Simulation summary

compound, symmetry, theory, result
Cs2TlV3F12, "P-1, no. 2", r²SCAN+U, formation energy -3.10 eV/atom
HfRuIrIn, "F-43m, no. 216", PBEsol+SOC, energy of the highest-frequency phonon mode 28 meV
NiAu2Zn4, I4/mmm, DFT-r2SCAN, unscreened Drude plasma energy 7.53 eV; smallest eigenvalue of the unscreened plasma frequency tensor 7.29 eV; negative of the ratio of the real to the imaginary part of the permittivity at 633 nm 1.2; solar absorptivity of the opaque material 24 %; daylight transmission at 10 nm thickness 36 %; spectral width of the indefinite-permittivity range 0.00 eV
V2CuGa, P4/mmm, PET-OMat-S (machine-learned potential), shear modulus (VRH average) 60.61 GPa; Hill-averaged Young's modulus 158.7 GPa; C11 165.6 GPa; C12 133.5 GPa; C13 112.4 GPa; C33 202.7 GPa